First-principles data

Formula & Space group & Method & Remark & Result \\
\hline
TaNbO₅ & P1̄ & r2SCAN+rVV10 & - & magnetic moment 0.00 μB/formula unit \\
In2AlCrS6 & C2/c & r2SCAN & - & magnetic moment 0.00 μB per formula unit \\
RbSn₃VO₉ & P6̄c2 & PBE+U & - & total magnetic moment per formula unit 0.00 μB \\
K₂Cu₂HfS₄ & C222 & r2SCAN+rVV10 & - & total magnetic moment 0.00 μB/formula unit \\
Sm₈Pd₇InSb₁₆ & I4̄m2 & PBEsol & 4f moments left out & net moment 0.00 μB/formula unit \\
LiAgSe & Fddd & r2SCAN & - & net moment per formula unit 0.00 μB \\
La4Ti5Te3O24 & P1 & r2SCAN & - & magnetic moment 0.00 μB/formula unit \\
Ba4PbBi3O12 & P-1 & r2SCAN & - & total magnetic moment per formula unit 0.00 μB \\